compound	space group	system	theory	remark	result
zinc-blende MgSe	F-43m	-	PBEsol	-	static k value 7.2
SrScSi4N7	P63mc	-	r2SCAN	signs depend on the cell's orientation	ionic contribution to the electro-optic coefficient r33 0.50 pm/V; ionic contribution to the electro-optic coefficient r13 -0.13 pm/V; ionic contribution to the electro-optic coefficient r51 0.01 pm/V
LaMgGa	P-62m	negative charge carriers (e⁻)	r2SCAN + spin-orbit coupling	The undoped crystal's own electrons and holes change the coefficient by 10 μV/K or more up to 10²¹ per cm³ at 300 K, up to 10²¹ at 600 K and up to 10²¹ at 900 K, and the second set's often at heavier doping and lower temperature too. Those values hang on the overlap, and on giving electrons and holes the same relaxation time. r2SCAN can close a real gap. HSE06 gives these bands no gap	Seebeck coefficient S at T = 600 K and doping concentration 1e+18 cm⁻³ -19 μV K⁻¹; Seebeck coefficient S at T = 600 K and doping concentration 1e+19 cm⁻³ -20 μV K⁻¹; Seebeck coefficient S at T = 600 K and doping concentration 1e+20 cm⁻³ -31 μV K⁻¹; Seebeck coefficient S at T = 600 K and doping concentration 1e+21 cm⁻³ -65 μV K⁻¹
Al2IrO6	P42/mnm	-	r2SCAN	-	vibrational free energy F_vib at T = 50 K 85 meV atom⁻¹; vibrational free energy F_vib at T = 100 K 85 meV atom⁻¹; vibrational free energy F_vib at T = 200 K 80 meV atom⁻¹; vibrational free energy F_vib at T = 298 K 70 meV atom⁻¹; vibrational free energy F_vib at T = 600 K 7 meV atom⁻¹; vibrational free energy F_vib at T = 1000 K -130 meV atom⁻¹
Sc4AsTeSe2	P2/m	-	r2SCAN	-	ΔEf -1.64 eV atom⁻¹
FrFeCr2O8	P-3	-	r2SCAN+U	-	ΔEf -1.80 eV atom⁻¹
YNbPd2Sn2	Pmn21	-	HSE06 + spin-orbit coupling	-	intrinsic conductivity per unit relaxation time (σ/τ) at T = 300 K 5e-05 ×10¹⁸ per Ω m s; intrinsic conductivity per unit relaxation time (σ/τ) at T = 600 K 0.033 ×10¹⁸ per Ω m s; intrinsic conductivity per unit relaxation time (σ/τ) at T = 900 K 0.38 ×10¹⁸ per Ω m s
Li3IO4	Pmn21	-	r2SCAN shifted to the HSE06 gap	-	n∞ 1.84; ε_inf 3.38; index of refraction n for 589 nm light 1.88; long-wavelength Δn 0.213; refractive-index anisotropy at 589 nm 0.237; Vd 25
Na2InAlSe4	I-4	-	WC	doubtful: it relaxed to a cell whose proportions differ from the given one's by over 8%	wavenumber of the lowest-lying optical phonon at the Brillouin zone centre (negative if imaginary) 52.34 cm⁻¹
KRuBr5	P-1	-	r2SCAN+rVV10	-	E_hull 32 meV atom⁻¹; E_coh 2.96 eV atom⁻¹; density 4.45 g/cm^3
Ca2MnBr6	C2/m	ultrathin sheet, 2L	r2SCAN+rVV10	-	surface EA 3.69 eV
BeSnAsP	Cc	hole transport	r2SCAN + spin-orbit coupling	The undoped crystal's own electrons and holes change the coefficient by 10 μV/K or more up to 10¹⁸ per cm³ at 900 K, and the second set's often at heavier doping and lower temperature too. Those values hang on the gap, and on giving electrons and holes the same relaxation time. r2SCAN usually makes a gap too narrow. HSE06 gives these bands a gap of 1.34 eV	Seebeck coefficient S at T = 300 K and doping concentration 1e+18 cm⁻³ 378 μV K⁻¹; Seebeck coefficient S at T = 300 K and doping concentration 1e+19 cm⁻³ 202 μV K⁻¹; Seebeck coefficient S at T = 300 K and doping concentration 1e+20 cm⁻³ 96 μV K⁻¹; Seebeck coefficient S at T = 300 K and doping concentration 1e+21 cm⁻³ 37 μV K⁻¹
AlInN2(100) [wurtzite (11-20)] on an AlAs(110) substrate	-	-	r2SCAN+rVV10 with HSE06 band edges	-	ΔEv (AlInN2 relative to AlAs) -0.616 eV; ΔEc (AlInN2 relative to AlAs) -0.0805 eV
Pb2SiGe2C	P3m1	-	LDA	-	single-crystal elastic constant C33 140.9 GPa; single-crystal elastic constant C44 33.34 GPa; maximum zone-centre phonon frequency ω_max of the modelled cell 598.2 cm⁻¹; excess enthalpy over a mechanical mixture of P3m1 Pb2SiGe3 and P3m1 Pb2SiC3 108.5 meV atom⁻¹; ν (Hill average) 0.269; polycrystalline longitudinal sound velocity 3.994 km/s
Ca4InGa3	Pmm2	-	r2SCAN	-	occupation n_5s per In atom 1.4; barycentre of the filled part of the In 5s band referenced to the Fermi energy -5.48 eV; occupation n_5p per In atom 2.9; barycentre of the filled part of the In 5p band referenced to the Fermi energy -1.76 eV; occupation n_4s per Ga atom 1.4; barycentre of the filled part of the Ga 4s band referenced to the Fermi energy -5.93 eV
CsNa2TaS4	I-42m	-	Hartree-Fock	-	Hill shear modulus 9.17 GPa; aggregate Young's modulus Y (VRH) 23.55 GPa; single-crystal elastic constant C11 37.01 GPa; single-crystal elastic constant C12 15.21 GPa; single-crystal elastic constant C13 11.66 GPa; single-crystal elastic constant C33 21.05 GPa
HgZn4S3Se2	Imm2	(100) surface, 7.9 Å film	HSE06	-	calculated smallest direct gap 2.433 eV
Mn6CN2	P-31m	-	SOGGA	-	atomic volume 9.3 Å^3/atom
NiPtO4	Cmmm	-	r2SCAN+U	-	elastic stiffness C44 87.3 GPa; elastic stiffness C55 93.1 GPa; elastic stiffness C66 16.5 GPa
ZrTi3Ir4	P4/mmm	-	r2SCAN	-	d ln μ/d ln V of the magnetic moment μ 2.27; inverse volume compressibility 225 GPa
AcSI	R-3m	-	r2SCAN+rVV10	-	frequency of the highest phonon mode 283 cm⁻¹; highest zone-center longitudinal optical phonon frequency 279 cm⁻¹; arithmetic mean of the phonon frequencies 127 cm⁻¹; Debye characteristic temperature from the first moment of the phonon spectrum 244 K; largest frequency gap in the phonon band structure 70 cm⁻¹; zero-point vibrational energy (ZPVE) 23.6 meV atom⁻¹
Nb6O	C2/m	(110) facet, terminated by a half-occupied layer of O, with Nb beneath	r2SCAN	-	azimuthally averaged tensile surface stress 2.2 N/m
ruthenium aluminide (RuAl)	Amm2	-	r2SCAN	-	density of states within about 0.2 eV of the Fermi energy 0.681 states/eV per atom
Y2MnRh3	R-3m	-	r2SCAN + spin-orbit coupling	-	orbital moment of Rh with magnetisation in the [0.50 1 −0.19] direction 0.000 μ_B